monoclinic Rb4ZnHgCl8 [Pm] / vdW-DF-cx / unit cell volume: 436.6 Å³ / number of formula units Z: 1
tetragonal Ba2CdSe2F2 [P-4m2] / HSE / unit cell volume: 176.3 Å³ / number of atoms in the cell: 7
orthorhombic Li5Ag3 [Cmmm] / PET-OMat-S (machine-learned potential) (remark: doubtful: it relaxed to a cell whose proportions differ from the given one's by over 8%) / unit cell volume: 262.9 Å³ / number of atoms in the cell: 16
tetragonal BiSbTe [P4/nmm] / r²SCAN / unit cell volume (6 atoms): 185.1 Å³
CsCl-type ScAu / r²SCAN+rVV10 / unit cell volume: 38.26 Å³ / number of formula units Z: 1
Sr5V3O13 [P63/m] / r²SCAN+U / unit cell volume (42 atoms): 652.7 Å³ / volume per atom: 15.54 Å³
hexagonal Zr3Sn [P63/mmc] / MACE-MPA-0 (machine-learned potential) / unit cell volume (Z = 2): 178.1 Å³
cubic ordered Mg0.25Cd0.75O [P-43m] / PBEsol+D3 / unit cell volume (8 atoms): 120.7 Å³
hexagonal HfMoN2 [P-6m2] / GGA-PBEsol / unit cell volume (4 atoms): 42.82 Å³
rhombohedral MgZn3Se3Te [R3m] / r²SCAN / unit cell volume (hexagonal axes): 601.9 Å³ / number of formula units Z: 3
tetragonal La3Ti2N5I2 [I4/mmm] / r²SCANh / unit cell volume (Z = 2): 473.8 Å³
Sn5Ge4Si [R3m] / AM05 / unit cell volume (hexagonal axes): 873.8 Å³ / number of formula units Z: 3 / volume per atom: 29.13 Å³
trigonal In3N [P3m1] / r²SCAN / unit cell volume: 171.1 Å³ / number of atoms in the cell: 8
monoclinic Ag7PbP3S12 [P21/c] / RPBE (remark: it relaxed far from the starting structure) / unit cell volume: 2328 Å³ / number of formula units Z: 4
monoclinic Bi2CdS4 [C2/m] / r²SCAN / unit cell volume: 703.6 Å³ / number of atoms in the cell: 28 / volume per atom: 25.13 Å³
Ni9In5 [P-6m2] / r²SCAN / unit cell volume (Z = 1): 202.2 Å³
trigonal Pb5SnS5Te [P3m1] / GGA-PBEsol / unit cell volume: 325.8 Å³ / number of formula units Z: 1
rhombohedral Mg2Cd3Te5 [R3m] / PET-OMat-S+D3(BJ) (machine-learned potential) / unit cell volume (hexagonal axes): 1020 Å³ / number of formula units Z: 3 / volume per atom: 33.99 Å³
rhombohedral AuFe [R-3m] / EAM (force field) / unit cell volume (hexagonal axes): 84.93 Å³ / number of atoms in the cell: 6
rhombohedral KLiTlSb [R3m] / GGA-PBEsol / unit cell volume (hexagonal axes, 12 atoms): 376.8 Å³ / volume per atom: 31.40 Å³
rhombohedral ScLuSe3 [R-3c] / GGA-PBE / unit cell volume (hexagonal axes, 30 atoms): 815.2 Å³
trigonal SnSiC2 [P3m1] / GGA-PBE / unit cell volume: 160.7 Å³ / number of formula units Z: 3 / volume per atom: 13.39 Å³
Au4Ni3 [I4/mmm] / EAM (force field) / unit cell volume: 202.6 Å³ / number of atoms in the cell: 14
C11b FeAl2 / MACE-MPA-0 (machine-learned potential) / unit cell volume: 74.59 Å³ / number of formula units Z: 2
As2Te2S [R-3m] / rev-vdW-DF2 / unit cell volume (hexagonal axes, 15 atoms): 384.8 Å³
SrCd5P4 [P-3m1] / r²SCAN / unit cell volume: 227.7 Å³ / number of atoms in the cell: 10
hexagonal ordered Ni2Si0.5Ge0.5 [P-6m2] / GGA-PBE / unit cell volume: 68.95 Å³ / number of atoms in the cell: 6 / volume per atom: 11.49 Å³
orthorhombic Ca2Zn5Ge [Cmcm] / r²SCAN / unit cell volume: 614.7 Å³ / number of atoms in the cell: 32
Cu5AlO3S [P-1] / r²SCAN+rVV10 / unit cell volume: 952.8 Å³ / number of atoms in the cell: 80 / volume per atom: 11.91 Å³
rhombohedral ordered PbS0.4Se0.6 [R-3m] / GGA-PBE / unit cell volume (hexagonal axes): 865.0 Å³ / number of atoms in the cell: 30
hexagonal CoCN2 (cobalt carbodiimide) [P63/mmc] / GGA-PBEsol / unit cell volume (Z = 2): 68.27 Å³
hexagonal SrBe3O4 [P6322] / r²SCANh / unit cell volume: 161.4 Å³ / number of atoms in the cell: 16